Task: estimate the r2SCAN+rVV10 with dielectric-dependent hybrid r2SCAN band edges result for F-43m AlP(110) on F-43m CuCl(110) (remark: this method missed its lab check).
Answer: band offset VBM(film) − VBM(substrate) 0.47 eV and band offset CBM(film) − CBM(substrate) -0.02 eV

Task: estimate the r²SCAN result for the titanite-type CaSi2O5(1 1 0) surface (terminated by O over CaSi).
Answer: outward relaxation of surface O atoms relative to the slab center -0.30 Å

Q: What does r²SCAN give for InAlO3 (space group P63/mmc)?
A: The dNN(Al–O) is 1.88 Å and the dNN(In–O) is 2.17 Å.

Q: What does dielectric-dependent PBE0 give for amorphous Ti0.7Hf0.3O2 on Ge (remark: a learned potential made the glass; this method failed its lab check)?
A: The computed gate dielectric bandgap is 4.917 eV.